Q: What does PBE give for LaPt5 (P6/mmm, hexagonal)?
A: The cell volume (6 atoms) is 114.6 Å³.

Task: estimate the LDA result for Be2SSe (P-4m2).
Answer: cell volume 60.56 Å³ and number of formula units Z 1

Q: What does r2SCAN give for AuCa2LaTe4 (P2/m, monoclinic)?
A: The cell volume is 258.7 Å³ and the number of atoms in the cell is 8.

Task: estimate the LDA result for SeO2 (Aea2).
Answer: cell volume 151.8 Å³, number of atoms in the cell 12 and volume per atom 12.65 Å³

Task: estimate the LDA result for CoErH6V2 (Amm2, orthorhombic) (remark: not the ground state).
Answer: cell volume 148.0 Å³ and number of atoms in the cell 20

Q: What does HSE06 give for AgHg2BSe2S2 (Pmn21)?
A: The cell volume (Z = 2) is 359.1 Å³ and the volume per atom is 22.44 Å³.

Q: What does PBEsol give for ordered Mg3Si0.5Sn0.5 (Amm2, orthorhombic)?
A: The cell volume is 337.4 Å³ and the number of atoms in the cell is 16.

Q: What does PET-OMAD-S (machine-learned potential) give for Ag3Sn2Zn3 (Pmm2, orthorhombic) (remark: doubtful: it relaxed to a cell whose proportions differ from the given one's by over 8%)?
A: The cell volume (8 atoms) is 143.9 Å³.

Task: estimate the PBEsol result for Sb2Os2O7 (Fd-3m).
Answer: cell volume (88 atoms) 1047 Å³

Q: What does r2SCAN give for CoCu3Al4 (Im-3m)?
A: The cell volume (16 atoms) is 197.9 Å³.

Task: estimate the r2SCAN result for AlBa4Ge3 (Pmm2, orthorhombic).
Answer: cell volume 274.2 Å³, number of atoms in the cell 8 and volume per atom 34.28 Å³

Q: What does PBEsol give for FeSbV (F-43m, cubic)?
A: The cell volume (Z = 4) is 187.8 Å³ and the volume per atom is 15.65 Å³.